* K$_3$Sb$_4$O$_{10}$(BO$_3$) (#2): r2SCAN meta-GGA electric field gradient V$_{zz}$ at B 2.54 ×10²¹ V/m², quadrupole asymmetry parameter for boron 0.02, B quadrupolar coupling constant C$_Q$ (absolute value) 2.50 MHz, max. NQR freq. (B) 1.25 MHz
* In(TeO$_3$)Br (#14): r²SCAN+rVV10 (remark: without LO-TO splitting) highest optical phonon frequency at Γ 749 cm-1
* Ca$_4$Sb$_2$O(001)/hexagonal GaN(10$\bar{1}$0) junction: r²SCAN+rVV10 with HSE06 band edges ΔE$_v$ (Ca$_4$Sb$_2$O relative to GaN) 1.87 eV, ΔE$_c$ (Ca$_4$Sb$_2$O relative to GaN) 0.04 eV
* SnWMoS$_6$ (#8): SOGGA calculated E$_{gap}$ 0.35 eV
* SrMgAuSn$_2$ (#119): r2SCAN meta-GGA real part of the dielectric constant at a wavelength of 633 nm 2.1, imaginary part of the dielectric function at 633 nm 16
* Co$_2$P$_5$O$_{15}$ (#13): HSE06 hybrid DFT calculated E$_{gap}$ 0.00 eV
* CsZnBi (#129): PET-MAD-S 1.6 (machine-learned potential) bulk modulus K 15 GPa
* HfCd (P4/nmm): r2SCAN meta-GGA intensity reflection coefficient at 450 nm 57 %, intensity reflection coefficient at 550 nm 52 %, intensity reflection coefficient at 633 nm 60 %, intensity reflection coefficient at 650 nm 60 %
* MgSeO4 (Cmcm), neutral O vacancy, site 8f at 0 0.24 0.04, O-rich: r2SCAN meta-GGA unrelaxed formation energy E$_f$ 1.56 eV, total moment difference (final − initial) 0.0 μ_B
* Fe2PtPd (P4/mmm), +1.6% biaxial strain in the (001) plane: HISS (remark: doubtful: it relaxed to a cell whose proportions differ from the given one's by over 8%) calculated E$_{gap}$ 0.00 eV
* ordered LuTa$_{0.5}$Nb$_{0.5}$N$_2$O (#6): HSE06 hybrid DFT ρ$_{calc}$ 9.305 g/cm^3, average nearest-neighbor distance ⟨d$_{NN}$⟩ 2.012 Å, lattice constant a 5.752 Å, b 3.588 Å, length of lattice vector c 6.156 Å, ∠(a, c) of the conventional cell 90.96 degrees
* Pb$_2$SnCd$_2$Te$_5$ (#160): MACE-MPA-0 (machine-learned potential) E$_{form}$ -0.36 eV per atom
* Sc$_2$CuPd (#225): DFT (PBEsol) atomic volume 17.0 Å^3/atom
* C$_{12}$H$_{18}$Br$_4$ (#9), H vacancy, site 4a: 0.39 0.4 0.06: r²SCAN+rVV10 with HSE06 band edges (remark: further charges may be stable) (+1/0) CTL above the VBM 0.88 eV, (+1/0) CTL below the CBM 4.48 eV, (0/-1) CTL above the VBM 3.12 eV, (0/-1) CTL below the CBM 2.23 eV
* In$_2$Ti$_2$O$_7$ (#12), for T = 300 K: r2SCAN meta-GGA κ$_L$ 6.2 W/(m K), isotope-pure lattice thermal conductivity (LTC) 6.2 W/(m K), lattice thermal conductivity at a grain size of 100 nm 4.0 W/(m K), lattice component of thermal diffusivity 2.7 mm²/s, heat capacity at constant volume (C$_v$) 2.30 MJ/(m³ K), anharmonic linewidth/frequency (heat-capacity-weighted, %) 3.2
* NbV2Pt8 (C2/m): r2SCAN meta-GGA average volume of niobium atoms by Bader partitioning 11.5 Å^3, average volume of vanadium atoms by Bader partitioning 9.2 Å^3, average volume of platinum atoms by Bader partitioning 17.0 Å^3